Computed values

r²SCAN predicts that Ca4Ni3C4N (C2/m) has a ΔHf of -0.4 eV/atom.